Calculated properties

VASP (HSE06 on PBE+U geometries) predicts that the Cd center in a 250 nm layer of Ga18In18N36 doped at 1·10¹⁷ cm⁻³ has a PCE of 15.4 %.